Simulation summary

r²SCAN with HSE06 band edges gives N_O in Ti2SnO6 (P-31m) (optimal growth conditions for forming the defect) an E_f(q = +2, EF = E_VBM) of -0.90 eV, an E_f(q = 0, EF = E_VBM) of 2.91 eV and an E_f(q = -1, EF = E_VBM) of 4.80 eV.
r²SCAN gives a dilute Si solute in tetragonal YC2 (I4/mmm) (remark: it replaces C; with a chemical potential of 0.0 eV for the replaced atom) a heat of solution with respect to the pure elemental solute of 2.09 eV.
r²SCAN gives W2RhPt (Cmmm) an electric field gradient (EFG) Vzz at rhodium nuclei of 3.50 ×10²¹ V/m² and an EFG asymmetry parameter η at the Rh site of 0.79.
r²SCAN+rVV10 predicts that RbKPdS2 (Imm2) has an energy above hull (E_hull) of 7 meV/atom, an E_coh of 3.54 eV/atom and a ρ of 3.95 g/cm3.
r²SCAN predicts that gallium arsenate (C2221) (absolute temperature 300 K) has an upper cut-off frequency enclosing 50% of the integrated spectral thermal conductivity κ(ω) for 100 nm grains of 60 cm⁻¹.
r²SCAN predicts that VMnPd6 (P4/mmm) has a G of 67.0 GPa, an E-modulus of 178 GPa, a Poisson's ratio ν of 0.33, a ρ of 10.5 g/cm3, an inverse volume compressibility of 169 GPa and a universal anisotropic index of 1.5.
GGA-PBEsol gives TiMoN2 (P-6) a softest optical mode frequency at q = 0 (negative if unstable) of 212.3 cm⁻¹, a phonon-limited in-plane resistivity ρab at 300 K of 25.36 μΩ·cm, a phonon resistivity ρph parallel to c at T = 300 K of 46.36 μΩ·cm, an electron-phonon coupling constant λ of 0.154 and an electron mean free path at 300 K of 12.72 nm.
r²SCAN gives alpha-barium pentafluoroaluminate a constant-volume specific heat (Cv, 298 K) of 0.548 J/g·K.
r²SCAN+rVV10 gives Sr2ScGaSe5 (Cmc21) (absolute temperature 300 K) a median group speed of heat-carrying modes in the direction of poorest heat conduction of 1.6 km s⁻¹ and a median heat-carrier lifetime in the least thermally conductive direction of 18 ps.
HSE predicts that Ga2Al4As5P (P3m1) has a calculated band gap of 1.92 eV.
r²SCAN+rVV10 predicts that amorphous Ge0.4Zr0.4Hf0.2O2 (remark: a learned potential made the glass) has a harmonic specific heat at 500 K of 0.494 J/g·K and a harmonic specific heat at 600 K of 0.512 J/g·K.
r²SCAN+rVV10 gives KTcP (P4/nmm) a reflectance at 450 nm of 25 %, a reflectance at 550 nm of 24 %, a reflectance at 633 nm of 27 % and a reflectance at 650 nm of 28 %.
r²SCAN gives KBa2Bi2O7 (I4mm) a reflectance at 450 nm of 13 %, a reflectance at 550 nm of 8 %, a reflectance at 633 nm of 29 % and a reflectance at 650 nm of 27 %.
MACE-MPA-0+D3(BJ) (machine-learned potential) predicts that Sc2InGaO6 (P-3m1) has a softest optical mode frequency at q = 0 (negative if unstable) of 46.35 cm⁻¹.
r²SCAN predicts that neutral v_Cd (site 2 of 5) in Cd5ZnS3Se3 (P3m1) (calculated in a cell of 36 atoms) (remark: doubtful: the moment doesn't fit the electron count, so bands are partly filled on this k-mesh) has a total magnetization of the cell of 1.412 μB and a maximum local spin moment of 0.237 μB.
r²SCAN+U predicts that gillespite-type SrCrSi4O10 has a net magnetization of 0.00 Bohr magnetons per atom.
r²SCAN+U+rVV10 shifted to the HSE06 gap gives TlCrCl3 (Pnma) a calculated absorption onset relative to the band gap of 0.20 eV, a photon energy at which the direct absorption coefficient reaches 10 μm⁻¹ of 4.08 eV, a direct absorption coefficient at 589 nm of 0.00 per μm and an ideal solar cell efficiency for a 0.5 μm thick absorber with direct absorption only of 4.2 %.
r²SCAN predicts that YbTaH7 (P21/m) has a volume of 9.0 A^3/atom.
Measurements on YScO3 (amorphous) find a static permittivity of 17 (film). r²SCAN gives YScO3 (Pnma) a static relative permittivity of 26.1.
r²SCAN gives strontium zinc oxide (Pna21) an energy above hull (E_hull) of 87 meV/atom, an E_coh of 4.47 eV/atom and a ρ of 4.90 g/cm3.
r²SCAN+rVV10 with HSE06 band edges predicts that H_i in Ba2Sr3As4 (P21/c) (remark: further charges may be stable) has a transition level (−/+) above Ev of 0.56 eV and a transition level (−/+) below Ec of 0.73 eV.
HSE gives LuPaO4 (C2/m) a calculated band gap of 4.52 eV.
r²SCAN+rVV10 gives Te3S (P3121) a calculated band gap of 0.76 eV.
r²SCAN gives Zr2TaAl2 (P4/mbm) a density of states at the Fermi level with spin-orbit coupling of 0.75 per eV per atom and a cohesive energy including spin-orbit coupling of 5.51 eV/atom.
HSE predicts that the (10-11) surface of Li2CaAg2As2 (R-3m) (7.5 Å film) has a surface ionization energy of 3.70 eV.
r²SCAN predicts that Pd3BBi (Pm-3m) has an ε1 at 633 nm of 14 and an imaginary part of the dielectric constant at a wavelength of 633 nm of 11.
r²SCAN+rVV10 predicts that K2SrZrSe4 (P2/m) has an electric field gradient (EFG) Vzz at strontium nuclei of -2.99 ×10²¹ V/m², an EFG asymmetry parameter η at the Sr site of 0.88, a magnitude of the Sr quadrupole coupling constant of 22.1 MHz, a highest zero-field quadrupole resonance frequency of the Sr nuclei of 3.44 MHz, an electric field gradient (EFG) Vzz at zirconium nuclei of -7.45 ×10²¹ V/m² and an EFG asymmetry parameter η at the Zr site of 0.27.
r²SCAN+rVV10 with HSE06 band edges predicts that C_O in palladium selenite (P21/m) (on the 2e position, fractional coordinates 0.29, 0.25, 0.94) (remark: further charges may be stable) has an acceptor level (−/0) above Ev of 1.85 eV and an acceptor level (−/0) below Ec of 0.99 eV.
r²SCAN with HSE06 band edges gives Mo_V in Ca2BiVO6 (Cmc21) a ZPL position for hole capture by a center of charge 0 of 2.86 eV, a lattice reorganization energy λ (h⁺ capture, initial q = 0) of 1.27 eV, a mean phonon energy ħω for hole capture at q = 0 of 64 meV, a S (Huang–Rhys, lower bound) for h⁺ capture at q = 0 of 19.8, a classical nonradiative hole-trapping barrier (defect charge 0 before capture) of 0.50 eV and a peak photon energy emitted if hole capture by the 0 charge state is radiative of 1.59 eV.
r²SCAN+U gives LiNiF4 (P21/c) a Ni magnetic moment of 0.97 μB.
r²SCAN+rVV10 shifted to the HSE06 gap gives PuH2I3 (P-1) a RI (long-wavelength limit) of 1.91, a high-frequency dielectric constant ε∞ of 3.63, an index of refraction n for 589 nm light of 1.98, an optical birefringence (λ → ∞) of 0.179, a refractive-index anisotropy at 589 nm of 0.247 and a photon energy at which the direct absorption coefficient reaches 1 μm⁻¹ of 2.81 eV.
OFR2 predicts that CsVOBrCl3 (P1) (under biaxial strain of -2% in the (100) plane) has a strain energy Es of 1.482 meV/atom and a mean in-plane stress σ∥ (positive = tensile) of -0.391 GPa.